formula & space group & theory & closest V–Co contact distance [Å] & shortest Co–Co bond length [Å] & closest Co–Pd contact distance [Å] \\
\hline
V$_{2}$Co$_{9}$Pd & P4/mmm & r²SCAN & 2.48 & 2.49 & 2.53 \\